First-principles data

crystal & symmetry & theory & remark & energy relative to the I-42m order [meV/atom] \\
\hline
orthorhombic copper zinc germanium selenide (Cu$_{2}$ZnGeSe$_{4}$) & #39 & PBEsol+U & doubtful: it includes the strain energy of another functional's geometry & -1.313 \\